Calculated properties

[r²SCAN+rVV10] monoclinic Mn2NbSe6 (space group C2/m), (20-1) face, terminated by 2 Se, with Se beneath: cleavage energy E_cl = 23.5 meV/Å^2, mean in-plane tensile surface stress = 0.2 N/m
[r2SCAN] tetragonal Cm2PoO2 (space group I4/mmm): energy above the hull (EAH) = 0.0 meV per atom, E_coh = 6.03 eV atom⁻¹, ρ = 11.53 g/cm3, total magnetic moment = 0.00 μB per formula unit, ΔE_f with SOC = -2.882 eV atom⁻¹
[r2SCAN] monoclinic Y2Ni2Cu3 (space group C2/m), (100) face, 4.4 Å thick: surface energy σ = 1.13 J/m²
[r2SCAN] monoclinic Zr4CoRh3 (space group Pm): elastic modulus c11 = 221 GPa, elastic modulus c12 = 145 GPa, elastic modulus c13 = 135 GPa, elastic modulus c22 = 232 GPa, elastic modulus c23 = 116 GPa, elastic modulus c33 = 174 GPa
[r²SCAN+U+rVV10] triclinic KCr2F12 (space group P-1): saturation magnetization = 0.061 T, Fermi-level spin polarization = 100 %
[r²SCAN+U] rhombohedral Fe3V2W(PO4)6 (space group R3): energy above the hull (EAH) = 61 meV per atom, ρ = 3.85 g/cm3
[LDA] NaCl-type BaO, -0.5% biaxial strain parallel to (110): E(ε) − E(0) = 0.460 meV per atom, direction-averaged in-plane stress σ_ip (positive for tension) = -0.740 GPa
[r2SCAN] monoclinic HfO2 (space group P21/c), point defect N_{i} (remark: N_i can rearrange into a lower defect): trap level E_t − E_v (+3/+2) = 0.24 eV, trap level E_t − E_v (+2/+1) = 1.19 eV, trap level E_t − E_v (+1/0) = 1.64 eV, trap level E_t − E_v (0/−1) = 1.85 eV